Simulation summary

compound; space group; method; ρ × λ (worst axis) [×10⁻¹⁶ Ω m²]
ZrHfO; P3m1; DFT (r2SCAN); 24.5
AlZrSb2; Amm2; DFT (r2SCAN); 98.9
AuCa6N3; P21/m; DFT (r2SCAN); 935
Al2Zn4Hf3; C2/m; DFT (r2SCAN); 23.2